DFT results

formula  space group  method  elastic constant (C11) [GPa]  elastic constant (C12) [GPa]  elastic constant (C13) [GPa]  elastic constant (C33) [GPa]  elastic constant (C44) [GPa]  elastic constant (C66) [GPa]
Mn2Si2Zr  No. 139  r2SCAN  239  146  92.3  264  114  140